DFT results

| crystal | symmetry | functional | result |
|---|---|---|---|
| KLaAu2Sb2 | P-3m1 | r2SCAN | cell volume V (6 atoms) 176.7 Å³ |
| cotunnite PbCl2 | Pnma | HSE06 | cell volume V 340.1 Å³; number of atoms in the cell 12; volume per atom 28.34 Å³ |
| cubic AlCuNiTa | No. 216 | SCAN | cell volume V (16 atoms) 211.1 Å³; volume per atom 13.19 Å³ |
| rhombohedral FeNb2P3 | No. 167 | PBE | cell volume V (hexagonal axes) 541.1 Å³; number of atoms in the cell 36 |
| CoTi2S4 | C2/m | PBEsol | cell volume V 207.3 Å³; number of atoms in the cell 14 |
| CuAl2O4 | I41/amd | HSE06 | cell volume V (Z = 4) 261.2 Å³; volume per atom 9.330 Å³ |
| tetragonal ScY2Zn | No. 123 | HSE06 | cell volume V (Z = 1) 105.8 Å³ |
| cubic ThCe3N4 | No. 221 | r2SCAN | cell volume V 133.6 Å³; number of atoms in the cell 8 |